DFT results

At the MACE-MPA-0 (machine-learned potential) level, Au1 Rh1 Sn2 Zr2 (R3m) shows a unit cell volume (hexagonal axes, 18 atoms) of 400.6 Å³.
At the rSCAN level, Au1 Ca2 P1 (Fm-3m) shows a unit cell volume (Z = 4) of 362.5 Å³ and a volume per atom of 22.66 Å³.
At the r2SCAN+rVV10 level, LiCu2Bi7Sb2 (P3m1) shows a unit cell volume (12 atoms) of 349.1 Å³ and a volume per atom of 29.09 Å³.
According to r²SCAN, Mg1 Se1 (Cmc2_1) has a unit cell volume of 210.4 Å³, a number of formula units Z of 4 and a volume per atom of 26.30 Å³.